* Mg3Y3CuSi2 (No. 189): BEEF-vdW average DOS within approximately ±0.4 eV of the Fermi level 0.392 states/eV per atom
* Ta3NbMoS10 (Cm): HISS (remark: doubtful: the average over energy may be far from the value at the Fermi level itself, and can even change the other way) average DOS within approximately ±0.4 eV of the Fermi level 0.439 states/eV per atom
* LaYBC2 (I4mm): SCAN+rVV10 average DOS within approximately ±0.4 eV of the Fermi level 0.282 states/eV per atom
* TiCoAl4 (No. 38), neutral Co vacancy, supercell size: 36 atoms: r2SCAN+rVV10 average DOS within approximately ±0.4 eV of the Fermi level 0.527 states/eV per atom
* Pt4Cu3Al3 (No. 1): r2SCAN meta-GGA average DOS within approximately ±0.4 eV of the Fermi level 0.379 states/eV per atom
* PdPt3Si4 (No. 2): rSCAN average DOS within approximately ±0.4 eV of the Fermi level 0.235 states/eV per atom
* FePt4Ni3 (No. 99), neutral Fe-on-Pt antisite (next to 4 Fe, 4 Ni and 4 Pt), supercell size: 32 atoms: TM average DOS within approximately ±0.4 eV of the Fermi level 1.043 states/eV per atom, spin polarization around the Fermi energy -44.47 %, net spin magnetisation per cell 28.87 Bohr magnetons, max. atomic spin moment ms 3.087 Bohr magnetons
* Zr8Fe3Ni (No. 89): LAK average DOS within approximately ±0.4 eV of the Fermi level 0.898 states/eV per atom
* CaLa4Te5 (I4/m), neutral Te interstitial, 30-atom cell: SOGGA average DOS within approximately ±0.4 eV of the Fermi level 0.546 states/eV per atom
* NiAgS4 (No. 13), neutral Ag vacancy, supercell size: 24 atoms: DFT-LDA average DOS within approximately ±0.4 eV of the Fermi level 0.577 states/eV per atom
* Ta2MoWPt2Al10 (Fmm2), at 5 GPa: vdW-DF2 average DOS within approximately ±0.4 eV of the Fermi level 0.441 states/eV per atom
* HfZrB4 (No. 191), Ti-for-Zr substitution, substituted fraction x = 1/4: SCAN+rVV10 average DOS within approximately ±0.4 eV of the Fermi level 0.098 states/eV per atom